Calculated properties

Formula, Symmetry, System, Method, Remark, Result
SnBeAg₂Se₄, #82, "neutral vacancy on the selenium sublattice, selenium-rich environment", r2SCAN+rVV10, -, ΔE_f without atomic relaxation 3.04 eV; ΔM_net 0.0 μB
Ge₄Se₉, #29, "neutral vacancy on the selenium sublattice, Wyckoff 4a, (x, y, z) = (0.11, 0.83, 0.33), Se-rich chemical potentials", r2SCAN+rVV10, -, ΔE_f without atomic relaxation 2.13 eV; ΔM_net 0.0 μB
YRu2Si2, I4/mmm, "neutral Ru vacancy, Ru-rich", r2SCAN meta-GGA, -, ΔE_f without atomic relaxation 2.74 eV; ΔM_net 0.0 μB
MoWS₄, #38, "neutral vacancy on the molybdenum sublattice, molybdenum-rich environment", r2SCAN+rVV10, -, ΔE_f without atomic relaxation 7.39 eV; ΔM_net 0.0 μB
Sn₃Sr, #166, "neutral vacancy on the tin sublattice, Sn-rich environment, lattice site 18h, frac. coords 0.16 0.84 0.05", r2SCAN meta-GGA, -, ΔE_f without atomic relaxation 0.53 eV
marcasite-type ruthenium dinitride, -, "neutral vacancy on the ruthenium sublattice, ruthenium-rich environment", r2SCAN meta-GGA, -, ΔE_f without atomic relaxation 3.50 eV; ΔM_net 0.0 μB
AlIn₃P₄, #215, "neutral vacancy on the indium sublattice, indium-rich environment", r2SCAN meta-GGA, -, ΔE_f without atomic relaxation 4.84 eV
Ge₁₁Si₁₈As₃, #1, "neutral vacancy on the silicon sublattice, Wyckoff 1a, (x, y, z) = (0.39, 0.45, 0.18), Si-rich chemical potentials", r2SCAN meta-GGA, ends as As on Si's site beside a vacancy of As, ΔE_f without atomic relaxation 2.36 eV